Computed values

[DFT (r2SCAN)] monoclinic NaYMgWO6 in #4, temp. 300 K: frequency ω at which the normalized cumulative κ_L of 100 nm grains reaches 50% = 68 cm^-1, frequency ω at which the normalized cumulative κ_L of 100 nm grains reaches 90% = 187 cm^-1